Computed values

Calculations on MgCdGe2P4 [I-4] with MACE-MPA-0+D3(BJ) (machine-learned potential) yield a volume of the unit cell (16 atoms) of 351.1 Å³. Calculations on tetragonal VZn₅Ag₂ intermetallic [I4/mmm] with PET-OMat-S (machine-learned potential) yield a unit-cell volume (Z = 2) of 244.6 Å³. With PET-OMat-S (machine-learned potential), we obtain for Ta2NbVN4 [Pmm2] a cell volume V (8 atoms) of 83.68 Å³. Calculations on hexagonal LaPtP (lanthanum platinum phosphide) [P6₃/mmc] with r²SCAN yield a unit-cell volume of 127.4 Å³, a number of formula units Z of 2 and a volume per atom of 21.23 Å³. With N12, we obtain for monoclinic Sr₂CN₂Cl₂ [C2/m] a unit cell volume (Z = 2) of 290.9 Å³. Calculations on hexagonal SrCuAs (strontium copper arsenide) [P6̄m2] with PET-OMat-S (machine-learned potential) yield a unit cell volume (3 atoms) of 68.60 Å³. Calculations on tetragonal InYAl₂N₄ (indium yttrium aluminum nitride) [P4̄2m] with LDA yield a volume of the conventional unit cell of 103.9 Å³, a number of formula units Z of 1 and a volume per atom of 12.98 Å³. With PET-OMAD-S (machine-learned potential), we obtain for tetragonal SrCaF₄ (strontium calcium fluoride) [P4/mmm] a unit cell volume of 87.43 Å³ and a number of formula units Z of 1. Calculations on AgCu8 [C2/m] with GGA-PBEsol yield a cell volume (Z = 2) of 215.5 Å³. Calculations on In3Ga2AlP6 [Cm] with GGA-PBEsol yield a conventional cell volume of 544.5 Å³ and a number of formula units Z of 2. Calculations on Yb5Mn2O12 [C2/m] with r²SCAN+U yield a unit cell volume (Z = 2) of 454.9 Å³. Calculations on hexagonal strontium oxide (SrO) [P6₃/mmc] with r²SCAN yield a unit cell volume (4 atoms) of 67.64 Å³ and a volume per atom of 16.91 Å³. Calculations on BaSrCuAsO [Pm] with GGA-PBEsol yield a unit cell volume of 221.7 Å³ and a number of formula units Z of 2. Calculations on trigonal HgInUCl₆ (mercury indium uranium chloride) [P3̄1c] with r²SCAN+rVV10 yield a unit cell volume (Z = 2) of 614.3 Å³. With r²SCAN+rVV10, we obtain for tetragonal RbAlSiTe₄ [P4/nbm] a unit-cell volume (14 atoms) of 514.9 Å³. With r²SCAN, we obtain for monoclinic MgZnSi₂O₆ [C2/c] a conventional cell volume of 434.3 Å³, a number of formula units Z of 4 and a volume per atom of 10.86 Å³. With PET-OMAD-S (machine-learned potential), we obtain for orthorhombic In₃AlP₂Sb₂ [Pmm2] a unit cell volume of 226.2 Å³ and a number of atoms in the cell of 8. With r²SCAN, we obtain for tetragonal TaZr₃CN₃ [P4mm] a unit-cell volume (8 atoms) of 95.19 Å³ and a volume per atom of 11.90 Å³. Calculations on Be5Se2Te3 [I-4m2] with HSE yield a volume of the conventional unit cell of 402.3 Å³, a number of atoms in the cell of 20 and a volume per atom of 20.11 Å³. Calculations on tetragonal RuPd intermetallic [P4/mmm] with PET-OMAD-S (machine-learned potential) yield a cell volume V (Z = 1) of 27.79 Å³ and a volume per atom of 13.90 Å³. Calculations on orthorhombic InAl₃Sb₄ (indium aluminum antimonide) [Pmm2] with PBEsol+D3 yield a unit cell volume (8 atoms) of 242.0 Å³. Calculations on cubic Pt₆AuSb (platinum gold antimonide) [Fm3̄m] with r²SCAN+D3(BJ) yield a volume of the unit cell (32 atoms) of 509.3 Å³. Calculations on hexagonal Zr₂H₃Se [P6₃/mmc] with r²SCAN yield a unit cell volume (Z = 2) of 136.3 Å³. With PET-OMat-S (machine-learned potential), we obtain for Ca2AuZn3 [Cm] a cell volume of 259.7 Å³ and a number of formula units Z of 2.